- Ti2VB2 in Immm: DFT (r2SCAN) permittivity at 633 nm (ε1) 4.7, permittivity at 633 nm (ε2) 20
- K2PuSbS4 in P2/m: r2SCAN+rVV10 mean electron effective mass 9.60 electron masses